Computed values

Crystal	Symmetry	Theory	Result
trigonal NaPtO6I	P312	HSE06+BSE	photon energy of the first optically allowed exciton resonance 2.538 eV
monoclinic NaSn2SbCl8	P2/m	r2SCAN+rVV10	Bader volume averaged over Na sites 9.5 Å³; Bader volume averaged over Sn sites 22.3 Å³; Bader volume averaged over Sb sites 18.6 Å³; Bader volume averaged over Cl sites 33.5 Å³